Calculations on Zn2Fe3VO8 (C2/m) with r2SCAN+U yield a constant-volume heat capacity at 50 K of 29 J/(mol K), a constant-volume heat capacity at 100 K of 98 J/(mol K), a constant-volume heat capacity at 200 K of 211 J/(mol K), a constant-volume heat capacity at 298 K of 270 J/(mol K), a constant-volume heat capacity at 600 K of 326 J/(mol K) and a constant-volume heat capacity at 1000 K of 340 J/(mol K).
With r2SCAN meta-GGA, we obtain for hexagonal YPtIn (P-62m, No. 189) a constant-volume heat capacity at 50 K of 35.1 J/(mol K), a constant-volume heat capacity at 100 K of 59.7 J/(mol K), a constant-volume heat capacity at 200 K of 70.5 J/(mol K), a constant-volume heat capacity at 298 K of 72.9 J/(mol K), a constant-volume heat capacity at 600 K of 74.4 J/(mol K) and a constant-volume heat capacity at 1000 K of 74.7 J/(mol K).
Calculations on monoclinic manganese thiochromite (MnCr2S4) (C2/m, No. 12) with r2SCAN meta-GGA yield a constant-volume heat capacity at 50 K of 24.5 J/(mol K), a constant-volume heat capacity at 100 K of 77.7 J/(mol K), a constant-volume heat capacity at 200 K of 135.8 J/(mol K), a constant-volume heat capacity at 298 K of 155.4 J/(mol K), a constant-volume heat capacity at 600 K of 169.4 J/(mol K) and a constant-volume heat capacity at 1000 K of 172.9 J/(mol K).
Calculations on cubic mercury pyroantimonate (Hg2Sb2O7) (Fd-3m, No. 227) with r2SCAN meta-GGA yield a constant-volume heat capacity at 50 K of 46 J/(mol K), a constant-volume heat capacity at 100 K of 100 J/(mol K), a constant-volume heat capacity at 200 K of 175 J/(mol K), a constant-volume heat capacity at 298 K of 214 J/(mol K), a constant-volume heat capacity at 600 K of 255 J/(mol K) and a constant-volume heat capacity at 1000 K of 267 J/(mol K).
With r2SCAN+rVV10, we obtain for monoclinic Sr2ZnBiAs (P21/m, No. 11) a constant-volume heat capacity at 50 K of 63.5 J/(mol K), a constant-volume heat capacity at 100 K of 99.5 J/(mol K), a constant-volume heat capacity at 200 K of 117.0 J/(mol K), a constant-volume heat capacity at 298 K of 121.0 J/(mol K), a constant-volume heat capacity at 600 K of 124.0 J/(mol K) and a constant-volume heat capacity at 1000 K of 124.5 J/(mol K).
With r2SCAN+U, we obtain for NaFeMo2O8 (C2/c) a constant-volume heat capacity at 50 K of 48 J/(mol K), a constant-volume heat capacity at 100 K of 113 J/(mol K), a constant-volume heat capacity at 200 K of 187 J/(mol K), a constant-volume heat capacity at 298 K of 226 J/(mol K), a constant-volume heat capacity at 600 K of 272 J/(mol K) and a constant-volume heat capacity at 1000 K of 289 J/(mol K).
With r2SCAN meta-GGA, we obtain for monoclinic Ca3Ga2N4 (C2/c, No. 15) a constant-volume heat capacity at 50 K of 22.5 J/(mol K), a constant-volume heat capacity at 100 K of 75.6 J/(mol K), a constant-volume heat capacity at 200 K of 146.7 J/(mol K), a constant-volume heat capacity at 298 K of 180.0 J/(mol K), a constant-volume heat capacity at 600 K of 211.5 J/(mol K) and a constant-volume heat capacity at 1000 K of 219.6 J/(mol K).
Calculations on monoclinic ScP5 (P21/m, No. 11) with r2SCAN meta-GGA yield a constant-volume heat capacity at 50 K of 17.4 J/(mol K), a constant-volume heat capacity at 100 K of 56.4 J/(mol K), a constant-volume heat capacity at 200 K of 105.0 J/(mol K), a constant-volume heat capacity at 298 K of 125.4 J/(mol K), a constant-volume heat capacity at 600 K of 142.8 J/(mol K) and a constant-volume heat capacity at 1000 K of 147.0 J/(mol K).
Calculations on MgSiS3 (P21/m) with r2SCAN+rVV10 yield a constant-volume heat capacity at 50 K of 20.0 J/(mol K), a constant-volume heat capacity at 100 K of 52.5 J/(mol K), a constant-volume heat capacity at 200 K of 90.0 J/(mol K), a constant-volume heat capacity at 298 K of 105.5 J/(mol K), a constant-volume heat capacity at 600 K of 119.0 J/(mol K) and a constant-volume heat capacity at 1000 K of 122.5 J/(mol K).
Calculations on monoclinic DyWO4Cl (C2/m, No. 12) with r2SCAN meta-GGA yield a constant-volume heat capacity at 50 K of 37.1 J/(mol K), a constant-volume heat capacity at 100 K of 79.1 J/(mol K), a constant-volume heat capacity at 200 K of 119.0 J/(mol K), a constant-volume heat capacity at 298 K of 137.9 J/(mol K), a constant-volume heat capacity at 600 K of 161.0 J/(mol K) and a constant-volume heat capacity at 1000 K of 169.4 J/(mol K).
Calculations on orthorhombic cobalt phosphosulphide (CoPS) (Pbca, No. 61) with r2SCAN meta-GGA yield a constant-volume heat capacity at 50 K of 3.0 J/(mol K), a constant-volume heat capacity at 100 K of 19.2 J/(mol K), a constant-volume heat capacity at 200 K of 48.3 J/(mol K), a constant-volume heat capacity at 298 K of 60.6 J/(mol K), a constant-volume heat capacity at 600 K of 70.8 J/(mol K) and a constant-volume heat capacity at 1000 K of 73.5 J/(mol K).
Calculations on Mn5Si3-type Y5Si3 with r2SCAN meta-GGA yield a constant-volume heat capacity at 50 K of 56.0 J/(mol K), a constant-volume heat capacity at 100 K of 125.6 J/(mol K), a constant-volume heat capacity at 200 K of 174.4 J/(mol K), a constant-volume heat capacity at 298 K of 187.2 J/(mol K), a constant-volume heat capacity at 600 K of 196.0 J/(mol K) and a constant-volume heat capacity at 1000 K of 198.4 J/(mol K). In experiments on it, the heat capacity is 187.1 J/(mol K) (293.8 K).
Calculations on olivine lithium cobalt arsenate (LiCoAsO4) with r2SCAN+U yield a constant-volume heat capacity at 50 K of 16.8 J/(mol K), a constant-volume heat capacity at 100 K of 53.9 J/(mol K), a constant-volume heat capacity at 200 K of 103.6 J/(mol K), a constant-volume heat capacity at 298 K of 130.2 J/(mol K), a constant-volume heat capacity at 600 K of 159.6 J/(mol K) and a constant-volume heat capacity at 1000 K of 168.7 J/(mol K).
With r2SCAN meta-GGA, we obtain for LaZn2 (Imma) a constant-volume heat capacity at 50 K of 36.3 J/(mol K), a constant-volume heat capacity at 100 K of 60.3 J/(mol K), a constant-volume heat capacity at 200 K of 70.8 J/(mol K), a constant-volume heat capacity at 298 K of 72.9 J/(mol K), a constant-volume heat capacity at 600 K of 74.4 J/(mol K) and a constant-volume heat capacity at 1000 K of 74.7 J/(mol K).
Calculations on orthorhombic BaAg (Pnma, No. 62) with r2SCAN meta-GGA yield a constant-volume heat capacity at 50 K of 36.8 J/(mol K), a constant-volume heat capacity at 100 K of 46.0 J/(mol K), a constant-volume heat capacity at 200 K of 48.8 J/(mol K), a constant-volume heat capacity at 298 K of 49.4 J/(mol K), a constant-volume heat capacity at 600 K of 49.8 J/(mol K) and a constant-volume heat capacity at 1000 K of 49.8 J/(mol K).
Calculations on hexagonal Ca2Sn3O8 (P63mc, No. 186) with r2SCAN meta-GGA yield a constant-volume heat capacity at 50 K of 35 J/(mol K), a constant-volume heat capacity at 100 K of 96 J/(mol K), a constant-volume heat capacity at 200 K of 196 J/(mol K), a constant-volume heat capacity at 298 K of 250 J/(mol K), a constant-volume heat capacity at 600 K of 302 J/(mol K) and a constant-volume heat capacity at 1000 K of 316 J/(mol K).